Simulation summary

## bismuth tungsten oxide in Aea2
the study of doping limits (r2SCAN, against HSE06's band edges) results
p-type doping limit above the valence-band top: 1.32 eV

## boron monophosphide in P6_3mc
the study of doping limits (r2SCAN, against HSE06's band edges) results
p-type doping limit above the valence-band top: -0.92 eV
n-type doping limit below the conduction-band bottom: -0.72 eV
higher doping limit: -0.72 eV

## Sc6TeO12 in R-3
the study of doping limits (r2SCAN, against HSE06's band edges) results
p-type doping limit above the valence-band top: 1.55 eV
n-type doping limit below the conduction-band bottom: 1.67 eV

## Cd3BeS4 in Pmn21
the study of doping limits (r2SCAN+rVV10, against HSE06's band edges) results
p-type doping limit above the valence-band top: -0.19 eV
n-type doping limit below the conduction-band bottom: -0.23 eV

## Ga4Se3S in P3m1
the study of doping limits (r2SCAN+rVV10, against HSE06's band edges) results
p-type doping limit above the valence-band top: -0.79 eV